compound  space group  functional  remark  ΔEf [eV per atom]  measured
CaLi intermetallic  Pm-3m, #221  PET-OMAD-S (machine-learned potential)  -  0.0  -
CaBeSi  P4/nmm  r2SCAN  -  -0.3  -
Ge2 Nb2 O7  C2/m, #12  LAK  doubtful: it includes the strain energy of another functional's geometry  -2.3  -
cesium praseodymium tungsten oxide (CsPrW2O8)  C2/c, #15  r2SCAN  -  -2.7  -
Pd3Cu2Au2  C2/m  r2SCAN  -  -0.1  -
red lead (Pb3O4)  -  r2SCAN  -  -1.2  formation enthalpy -734.7 kJ/mol, or -1.088 eV/atom (tetragonal, 298 K)
In4Sb3Se  I-42m  rev-vdW-DF2  doubtful: it includes the strain energy of another functional's geometry  -0.1  -
lanthanum palladium aluminum germanide (LaPdAl2Ge)  I4mm, #107  r2SCAN  -  -0.9  -
ordered Cd0.5Zn0.5Ga  P42/mnm, #136  r2SCAN  -  0.2  -
magnesium copper aluminum silicide (Mg3CuAl3Si2)  P-62m, #189  r2SCAN  -  -0.1  -
α-Mg3Sb2  -  PBE+D3  -  -0.4  formation enthalpy -68.1 kcal/mol, or -0.591 eV/atom
Ca2Pd5Sn intermetallic  I4mm, #107  r2SCAN  -  -0.6  -
Ba3Pt2Au3 intermetallic  Cmcm, #63  r2SCAN  -  -0.8  -
Tl3HfS2  R3m  r2SCAN+rVV10  -  -0.9  -
ruthenium boride (Ru2B3)  P63/mmc, #194  r2SCAN  -  -0.4  -
MgPd2Si  Pnma  r2SCAN  -  -0.7  -
LiTl intermetallic  Cmce, #64  r2SCAN  -  -0.2  LiTl (B2, Pm-3m): formation enthalpy -53.6 kJ/mol
C6H8AuN3  C2/m, #12  r2SCAN+rVV10  -  0.0  -
ordered MnTe0.5Se1.5  Pm, #6  r2SCAN+rVV10  -  -0.6  -
FeSi-type RuGe  -  PET-OMATPES (a learned potential that was trained on r2SCAN), at its own relaxed structure and not DFT's  -  -0.3  -
gadolinium indium oxide (Gd3InO6)  Ia-3, #206  r2SCAN  -  -3.2  -
Br1 H1 O1 Sn1  P3, #143  r2SCAN+rVV10  -  -1.0  -
sodium zinc sulfide (Na2ZnS2)  Ibam, #72  r2SCAN  -  -1.2  -
NbRuIr2 intermetallic  P4/mmm, #123  r2SCAN  -  -0.5  -